Computed values

Crystal, Space group, Method, Hole transport lifetime τ_tr [fs], "Hole mobility μ_h along the tetragonal, trigonal or hexagonal c axis [cm2/V·s]", "Mobility of holes along the most favourable axis, computed using full matrix elements [cm2/V·s]", Thermopower magnitude at a hole density of 10¹⁸ cm⁻³ from the same model [uV/K], Density of states effective mass m*_d of holes from HSE06 bands [m_0], "μ_n in the basal plane of a hexagonal, trigonal or tetragonal structure [cm2/V·s]"
Al2GeSe, No. 122, "PBEsol, with HSE06's band energies", 20, 43, 61, 540, 2.04, 260